With r2SCAN, we obtain for Sr2Rh4SnSb3 [P-4m2, tetragonal] a formation energy relative to the convex hull of 0.0 meV atom⁻¹, a crystal binding energy relative to isolated atoms of 4.40 eV atom⁻¹, a DOS at the Fermi level of 0.55 per eV per atom, a bare Sommerfeld coefficient of 13.0 mJ/(mol K²), a density of 8.07 g/cc and a heat of formation with spin-orbit effects included of -0.766 eV atom⁻¹.
Calculations on Rh2InSi [Cmcm, orthorhombic] with r2SCAN yield a formation energy relative to the convex hull of 41 meV atom⁻¹, a crystal binding energy relative to isolated atoms of 5.15 eV atom⁻¹, a DOS at the Fermi level of 0.30 per eV per atom, a bare Sommerfeld coefficient of 2.80 mJ/(mol K²) and a density of 9.62 g/cc.
With r2SCAN, we obtain for Au6ZnIn [Fmmm, orthorhombic] a formation energy relative to the convex hull of 47 meV atom⁻¹, a crystal binding energy relative to isolated atoms of 3.15 eV atom⁻¹, a DOS at the Fermi level of 0.33 per eV per atom, a bare Sommerfeld coefficient of 6.16 mJ/(mol K²), a density of 15.85 g/cc and a heat of formation with spin-orbit effects included of -0.099 eV atom⁻¹.
With r2SCAN, we obtain for Co4Ni2Pd3 [C2/m, monoclinic] a formation energy relative to the convex hull of 70 meV atom⁻¹, a crystal binding energy relative to isolated atoms of 4.46 eV atom⁻¹, a DOS at the Fermi level of 0.71 per eV per atom, a bare Sommerfeld coefficient of 15.12 mJ/(mol K²) and a density of 10.12 g/cc.